Simulation summary

When LaNiO2 (P4/mmm) (-3% biaxial strain in the (100) plane) is calculated with PBEsol+DMFT (remark: doubtful: the differences between the cells may be largely numerical noise or rounding), the electronic heat capacity coefficient γ is 22.820 mJ/(mol K²). When Al₅CuAgCo (P3m1) is calculated with PBEsol+DMFT, the electronic heat capacity coefficient γ is 6.088 mJ/(mol K²). We ran DFT-r2SCAN on GaScGe (Cmmm) and found that its energy above hull is 64 meV/atom, its cohesive energy is 4.14 eV/atom, its states at Fermi level is 0.42 per eV per atom, its unenhanced Sommerfeld coefficient is 3.00 mJ/(mol K²) and its density is 5.81 g/cm³. We ran PBEsol+DMFT on Co3Ni3Al5Ge (Cmm2) (on the lattice of Co3Ru3Al5Ge) and found that its electronic heat capacity coefficient γ is 34.96 mJ/(mol K²). We ran r²SCAN+rVV10 on YFeB (P4/nmm) and found that its energy above hull is 19 meV/atom, its cohesive energy is 5.51 eV/atom, its states at Fermi level is 0.58 per eV per atom, its unenhanced Sommerfeld coefficient is 4.11 mJ/(mol K²) and its density is 5.47 g/cm³. When ZnBa₃ON₂ (P4/mmm) (temperature: 600) is calculated with PET-MAD, anharmonic (SCPH), on a structure that the potential relaxed and DFT didn't, the vibrational entropy at 600 K by SCPH in a learned potential is 351.4 J/(mol K), the temperature from which it is stable by SCPH in a learned potential is 0.0 K and the anharmonicity σ, without zero-point motion, at 600 K by SCPH in a learned potential is 0.36. When ZrPd₂Sb (P6₃/mmc) is calculated with DFT-r2SCAN, the energy above hull is 89 meV/atom, the cohesive energy is 4.83 eV/atom, the states at Fermi level is 0.59 per eV per atom, the unenhanced Sommerfeld coefficient is 5.52 mJ/(mol K²), the density is 9.46 g/cm³ and the formation energy with spin-orbit coupling is -0.720 eV/atom. We ran DFT-r2SCAN on AlCu₄Sr₂Si₃ (P4̄m2) and found that its energy above hull is 75 meV/atom, its cohesive energy is 4.01 eV/atom, its states at Fermi level is 0.39 per eV per atom, its unenhanced Sommerfeld coefficient is 9.3 mJ/(mol K²) and its density is 5.13 g/cm³. When TiMn₃Ag₃S₈ (R3̄m) is calculated with DFT-r2SCAN, the energy above hull is 23 meV/atom, the cohesive energy is 3.88 eV/atom, the states at Fermi level is 0.22 per eV per atom, the unenhanced Sommerfeld coefficient is 8.0 mJ/(mol K²) and the density is 4.76 g/cm³. We ran DFT-r2SCAN on Al₃Pd₂U (P6/mmm) and found that its energy above hull is 0.0 meV/atom, its cohesive energy is 4.80 eV/atom, its states at Fermi level is 0.31 per eV per atom, its unenhanced Sommerfeld coefficient is 4.44 mJ/(mol K²), its density is 8.33 g/cm³ and its formation energy with spin-orbit coupling is -0.719 eV/atom. In experiments on it, the Sommerfeld coefficient is 150 mJ/(mol K²). When amorphous Cu₅₀Hf₅₀ alloy (at.%) is calculated with DFT-r2SCAN (remark: a learned potential made the glass), the vibrational entropy at 300 K is 4.77 k_B per atom and the zero-point energy is 24.6 meV/atom. We ran PBEsol+DMFT on Ru₃Cr (Pm3̄m) and found that its electronic heat capacity coefficient γ is 14.120 mJ/(mol K²). When Al₆PdSr (P4/mmm) is calculated with r²SCAN, harmonic, the ratio of the lowest phonon gap's upper edge to its lower (1 if there is no gap) by r2SCAN is 1.06, the zero-point energy by r2SCAN is 39.7 meV per atom and the vibrational entropy at 298 K by r2SCAN is 224.0 J/(mol K). When V₂AuO₆ (P1̄) is calculated with r²SCAN+U, the isochoric heat capacity (50 K) is 32.4 J/(mol K), the isochoric heat capacity (100 K) is 73.8 J/(mol K), the isochoric heat capacity (200 K) is 133.2 J/(mol K), the isochoric heat capacity (298 K) is 165.6 J/(mol K), the isochoric heat capacity (600 K) is 204.3 J/(mol K) and the isochoric heat capacity (1000 K) is 216.9 J/(mol K). We ran PBEsol+DMFT on BiNbZr (Fmmm) and found that its electronic heat capacity coefficient γ is 4.089 mJ/(mol K²). We ran DFT-r2SCAN on Sc2MgAl9 (P4/mmm) and found that its energy above hull is 22 meV/atom, its cohesive energy is 3.81 eV/atom, its states at Fermi level is 0.36 per eV per atom, its unenhanced Sommerfeld coefficient is 10.2 mJ/(mol K²) and its density is 2.88 g/cm³. We ran r²SCAN+rVV10 on NbV3Te8 (Cm) and found that its energy above hull is 80 meV/atom, its cohesive energy is 3.93 eV/atom, its states at Fermi level is 0.32 per eV per atom, its unenhanced Sommerfeld coefficient is 9.0 mJ/(mol K²), its density is 6.49 g/cm³ and its formation energy with spin-orbit coupling is -0.464 eV/atom. We ran DFT-r2SCAN on CaPd3As2 (C2/m) and found that its energy above hull is 0.0 meV/atom, its cohesive energy is 4.13 eV/atom, its states at Fermi level is 0.40 per eV per atom, its unenhanced Sommerfeld coefficient is 5.64 mJ/(mol K²) and its density is 7.83 g/cm³. We ran DFT-r2SCAN on ZrHfC (C2/m) and found that its energy above hull is 58 meV/atom, its cohesive energy is 7.26 eV/atom, its states at Fermi level is 0.60 per eV per atom, its unenhanced Sommerfeld coefficient is 4.23 mJ/(mol K²), its density is 9.19 g/cm³ and its formation energy with spin-orbit coupling is -0.707 eV/atom. We ran DFT-r2SCAN on Ni₅Co₅Y₂ (Pmmm) and found that its energy above hull is 73 meV/atom, its cohesive energy is 4.74 eV/atom, its states at Fermi level is 0.79 per eV per atom, its unenhanced Sommerfeld coefficient is 22.3 mJ/(mol K²) and its density is 7.80 g/cm³. We ran DFT-r2SCAN on Ga₄Y₃ (Cmcm) and found that its energy above hull is 77 meV/atom, its cohesive energy is 4.08 eV/atom, its states at Fermi level is 0.50 per eV per atom, its unenhanced Sommerfeld coefficient is 8.19 mJ/(mol K²) and its density is 5.83 g/cm³. When WV (Cmme) is calculated with PET-OMAD-S (machine-learned potential), the lowest optical phonon at the zone centre (negative if imaginary) is 97.88 cm⁻¹, the mean linear thermal expansion coefficient at 300 K is 6.481 10⁻⁶/K, the mean Grüneisen parameter at 300 K is 1.672, the heat capacity at constant pressure at 300 K is 46.92 J/(mol K) and the entropy at 298.15 K is 59.64 J/(mol K). We ran r²SCAN+rVV10 on Ba3SrAs3 (P213) and found that its energy above hull is 56 meV/atom, its cohesive energy is 3.86 eV/atom, its states at Fermi level is 1.09 per eV per atom, its unenhanced Sommerfeld coefficient is 17.99 mJ/(mol K²) and its density is 5.12 g/cm³. When InPdY (Pnma) is calculated with DFT-r2SCAN, the energy above hull is 29 meV/atom, the cohesive energy is 4.41 eV/atom, the states at Fermi level is 0.49 per eV per atom, the unenhanced Sommerfeld coefficient is 3.51 mJ/(mol K²) and the density is 7.84 g/cm³. When NiSiP (F4̄3m) is calculated with PBEsol+DMFT, the electronic heat capacity coefficient γ is 4.050 mJ/(mol K²). We ran DFT-r2SCAN on Au₂Ag₃Sr₈ (Cmmm) and found that its energy above hull is 79 meV/atom, its cohesive energy is 2.63 eV/atom, its states at Fermi level is 0.85 per eV per atom, its unenhanced Sommerfeld coefficient is 26.1 mJ/(mol K²), its density is 5.13 g/cm³ and its formation energy with spin-orbit coupling is -0.337 eV/atom. We ran DFT-r2SCAN on amorphous Fe₅₉Co₂₃Al₆B₁₂ alloy (remark: a learned potential made the glass) and found that its vibrational entropy at 300 K is 3.20 k_B per atom and its zero-point energy is 44.5 meV/atom. We ran r²SCAN, harmonic, at constant volume on Ag₂Mg₇ (P3̄m1) and found that its harmonic heat capacity at 298 K by r2SCAN is 210.6 J/(mol K). We ran PBEsol+DMFT on W₅MoNb (Cm) (-1.5% (001) biaxial strain) and found that its electronic heat capacity coefficient γ is 5.950 mJ/(mol K²). When ZnRhLaGe₂ (I4̄m2) is calculated with DFT-r2SCAN, the energy above hull is 38 meV/atom, the cohesive energy is 4.45 eV/atom, the states at Fermi level is 0.46 per eV per atom, the unenhanced Sommerfeld coefficient is 5.40 mJ/(mol K²) and the density is 7.93 g/cm³. We ran DFT-r2SCAN on Ni₃V₂B₂ (Cmmm) and found that its energy above hull is 82 meV/atom, its cohesive energy is 5.55 eV/atom, its states at Fermi level is 0.78 per eV per atom, its unenhanced Sommerfeld coefficient is 12.81 mJ/(mol K²) and its density is 7.37 g/cm³. When Yb5Co4Ge10 (P4/mbm) is calculated with DFT-r2SCAN, the energy above hull is 13 meV/atom, the cohesive energy is 4.09 eV/atom, the states at Fermi level is 1.08 per eV per atom, the unenhanced Sommerfeld coefficient is 48.4 mJ/(mol K²), the density is 9.12 g/cm³ and the formation energy with spin-orbit coupling is -0.536 eV/atom. In experiments on Yb5Co4Ge10 (P4/mbm), the density is 9.1812 g/cm³ (single crystal, 293 K, X-ray density, single-crystal X-ray diffraction).